[r2SCAN] YPdSi2 (#63): product of resistivity and electron mean free path along the least favourable axis = 24.2 ×10⁻¹⁶ Ω m²
[r²SCAN+U] SrTi3O4 (#12): largest atomic magnetic moment = 0.82 μ_B, Js = 0.00 T